According to SCAN+rVV10, ZnSnTeO6 (P312, #149) (remark: doubtful) has an orientationally averaged effective hole mass (harmonic average) of 3.753 mₑ.
At the HSE06+D3(BJ) level, Mo4TeSSe6 (Cm, #8) shows an orientationally averaged effective hole mass (harmonic average) of 0.796 mₑ and an energy relative to the composition-weighted average of Mo2SSe3 and Mo2TeSe3 in their C2/m forms of 1.041 meV atom⁻¹.